When Ca2Ge3Ni4Si in P-4m2 is calculated with DFT (r2SCAN), the energy above the convex hull is 33 meV/atom, the cohesive energy is 4.46 eV per atom, the electronic density of states at the Fermi level N(E_F) is 0.50 per eV per atom, the band-structure Sommerfeld coefficient γ_band is 11.8 mJ/(mol K²) and the mass per unit volume is 5.90 g/cc. When FePd2Pt6 in P4_2/mnm is calculated with DFT (r2SCAN), the energy above the convex hull is 4 meV/atom, the cohesive energy is 5.38 eV per atom, the electronic density of states at the Fermi level N(E_F) is 0.84 per eV per atom, the band-structure Sommerfeld coefficient γ_band is 17.91 mJ/(mol K²), the mass per unit volume is 17.83 g/cc and the spin-orbit-corrected formation energy per atom is -0.157 eV per atom. We ran DFT (r2SCAN) on Co5Mn in P-62m and found that its energy above the convex hull is 160 meV/atom, its cohesive energy is 4.39 eV per atom, its electronic density of states at the Fermi level N(E_F) is 0.71 per eV per atom, its band-structure Sommerfeld coefficient γ_band is 10.08 mJ/(mol K²) and its mass per unit volume is 8.60 g/cc. We ran DFT (r2SCAN) on IrRu5V6 in P2/m and found that its energy above the convex hull is 27 meV/atom, its cohesive energy is 5.91 eV per atom, its electronic density of states at the Fermi level N(E_F) is 0.45 per eV per atom, its band-structure Sommerfeld coefficient γ_band is 12.6 mJ/(mol K²), its mass per unit volume is 10.3 g/cc and its spin-orbit-corrected formation energy per atom is -0.355 eV per atom. We ran DFT (r2SCAN) on LaCo6Ge6 in P6/mmm and found that its energy above the convex hull is 157 meV/atom, its cohesive energy is 4.39 eV per atom, its electronic density of states at the Fermi level N(E_F) is 0.23 per eV per atom, its band-structure Sommerfeld coefficient γ_band is 7.0 mJ/(mol K²) and its mass per unit volume is 8.48 g/cc. We ran DFT (r2SCAN) on Cu2Zn7Zr3 in R-3m and found that its energy above the convex hull is 18 meV/atom, its cohesive energy is 3.22 eV per atom, its electronic density of states at the Fermi level N(E_F) is 0.45 per eV per atom, its band-structure Sommerfeld coefficient γ_band is 12.7 mJ/(mol K²) and its mass per unit volume is 7.65 g/cc. We ran DFT (r2SCAN) on Hf6Pt7Al16 in Fm-3m and found that its energy above the convex hull is 0.0 meV/atom, its cohesive energy is 5.62 eV per atom, its electronic density of states at the Fermi level N(E_F) is 0.28 per eV per atom, its band-structure Sommerfeld coefficient γ_band is 19.4 mJ/(mol K²), its mass per unit volume is 10.22 g/cc and its spin-orbit-corrected formation energy per atom is -0.946 eV per atom. When CuInMgPd in F-43m is calculated with DFT (r2SCAN), the energy above the convex hull is 32 meV/atom, the cohesive energy is 3.43 eV per atom, the electronic density of states at the Fermi level N(E_F) is 0.29 per eV per atom, the band-structure Sommerfeld coefficient γ_band is 2.68 mJ/(mol K²) and the mass per unit volume is 7.93 g/cc.